## BaPd3Si in Imma, #74
r²SCAN results
volume: 20.9 Å³/atom

## K2Ba2SCl4 in Cm
r²SCAN results
volume: 31.6 Å³/atom

## cubic spinel zinc gallate
r2SCAN+rVV10 results
volume: 10.2 Å³/atom

## K2ZnSiSe4 in I-42m, #121
r2SCAN+rVV10 results
volume: 25.2 Å³/atom

## Fr2UI6 in Fm-3m
r2SCAN+U results
volume: 49.7 Å³/atom

## HfTi2SnS8 in P3m1, #156, under 2 GPa pressure
MACE-MPA-0+D3(BJ) (machine-learned potential) results
volume: 19.6 Å³/atom

## TiV3Mo2Ru2N4 in C2, #5
r²SCAN results
volume: 11.2 Å³/atom

## NaAg2AlF6 in Fm-3m, #225, under 1.5 GPa pressure
r²SCAN results
volume: 12.0 Å³/atom

## Ba2Ge2Bi in Pmn21, #31
r²SCAN results
volume: 37.6 Å³/atom

## Ba2PtNiSe6 in Fm-3m, #225
r2SCAN-L results
volume: 24.9 Å³/atom

## ordered SnTe0.8S0.2 in R3m, #160
r2SCAN+rVV10 results
volume: 30.1 Å³/atom

## SrLa2Mn3O9 in P-3m1, #164
r2SCAN+U results
volume: 11.6 Å³/atom